When Y5As2O10Cl (C2/m) is calculated with r²SCAN, the splitting of the top two valence bands is 0.44 eV. When C11H10Cl2N2 (Cc) is calculated with r2SCAN+rVV10, the splitting of the top two valence bands is 0.00 eV. We ran r²SCAN on beta-vanadyl phosphate and found that its splitting of the top two valence bands is 0.00 eV. When WO2(SeO3) (Cc) is calculated with r²SCAN, the splitting of the top two valence bands is 0.16 eV. We ran r²SCAN on Sr3TbRhO6 (R-3c) and found that its splitting of the top two valence bands is 0.00 eV. When potassium tetrachloropalladate(II) (P4/mmm) is calculated with r2SCAN+rVV10, the splitting of the top two valence bands is 0.02 eV. We ran r2SCAN+rVV10 on C18H32Cl2N12O4Zn (P-1) and found that its splitting of the top two valence bands is 0.00 eV. We ran r2SCAN+rVV10 on C6H4Cl4GaNSTe (P-1) and found that its splitting of the top two valence bands is 0.44 eV.